PET-OMAD-S (machine-learned potential) gives SnHfO3 in P21/m a conventional cell volume (Z = 2) of 141.7 Å³.